Simulation summary

crystal & symmetry & method & mean field temperature [K] & Curie Weiss temperature [K] \\
\hline
monoclinic Co1 F11 Na1 Zr2 & C2/m, No. 12 & r2SCAN+U & 1.8 & -1.9 \\